Simulation summary

| formula | symmetry | theory | remark | result |
|---|---|---|---|---|
| trigonal Hf2FePd9 | #164 | GGA-PBEsol | not the ground state | conventional cell volume 180.5 Å³; number of formula units Z 1; volume per atom 15.04 Å³ |
| trigonal Zr2MoN3 | #164 | r2SCAN meta-GGA | - | conventional cell volume (6 atoms) 68.39 Å³; volume per atom 11.40 Å³ |
| double perovskite Sr2AlTaO6 | Fm-3m | revTPSS | - | conventional cell volume 477.2 Å³; number of atoms in the cell 40 |
| rhombohedral Cu3Al | #166 | MACE-MPA-0 (machine-learned potential) | - | conventional cell volume (hexagonal axes) 153.5 Å³; number of atoms in the cell 12 |
| tetragonal CuNi4Co4Ga3O16 | #115 | r2SCAN meta-GGA | - | conventional cell volume 267.7 Å³; number of atoms in the cell 28 |
| Nb2W2MoC5 | P3m1 | rSCAN | - | conventional cell volume 108.2 Å³; number of formula units Z 1 |
| CuAu-I ordered In0.5Ga0.5As | #115 | vdW-DF-C09 | - | conventional cell volume (4 atoms) 104.3 Å³ |
| orthorhombic Hf4C3O | #65 | r2SCAN meta-GGA | - | conventional cell volume (16 atoms) 196.6 Å³; volume per atom 12.29 Å³ |
| trigonal BaSr2Ti3O9 | #164 | SevenNet-l3i5 (machine-learned potential) | - | conventional cell volume 188.4 Å³; number of formula units Z 1; volume per atom 12.56 Å³ |
| Ag4Si | P-421c | r2SCAN meta-GGA | - | conventional cell volume (10 atoms) 175.7 Å³ |
| (Se4S4)(Cl2)4 | I4 | r²SCAN+D4 | - | conventional cell volume (32 atoms) 1018 Å³ |
| monoclinic Rb4NbO4 | #12 | r²SCAN+rVV10 | - | conventional cell volume (18 atoms) 401.8 Å³; volume per atom 22.32 Å³ |
| tetragonal FeCuN | #129 | r2SCAN meta-GGA | doubtful | conventional cell volume 62.03 Å³; number of atoms in the cell 6; volume per atom 10.34 Å³ |
| CaMg2Ag4 | I4/mmm | HSE06 hybrid DFT | - | conventional cell volume 292.4 Å³; number of atoms in the cell 14 |
| monoclinic Fe2RuCl6 | #12 | r²SCAN+rVV10 | - | conventional cell volume (Z = 2) 369.4 Å³ |
| HfRuWN3 | I4mm | PET-OMat-S (machine-learned potential) | - | conventional cell volume 131.2 Å³; number of atoms in the cell 12 |
| tetragonal Cs2InTe2Se2 | #115 | r²SCAN+rVV10 | - | conventional cell volume (7 atoms) 255.5 Å³ |
| orthorhombic La3S4 | #65 | PET-MAD-S 1.6 (machine-learned potential) | - | conventional cell volume (Z = 2) 413.4 Å³ |
| SrHoNi4C7 | P63mc | GGA-PBE | - | conventional cell volume 305.5 Å³; number of atoms in the cell 26; volume per atom 11.75 Å³ |
| ThNCl | P4/nmm | r2SCAN meta-GGA | - | conventional cell volume 117.2 Å³; number of formula units Z 2; volume per atom 19.53 Å³ |
| rhombohedral LiSc4Co2 | #166 | GGA-PBEsol | - | conventional cell volume (hexagonal axes, 21 atoms) 361.7 Å³ |
| Ba2CdO3 | Immm | r2SCAN meta-GGA | - | conventional cell volume (12 atoms) 226.1 Å³ |
| tetragonal Ba5Mn2SbO10 | #139 | PBE+U | - | conventional cell volume 595.4 Å³; number of formula units Z 2; volume per atom 16.54 Å³ |
| ReNiIr | P21/m | r2SCAN meta-GGA | - | conventional cell volume 78.48 Å³; number of formula units Z 2 |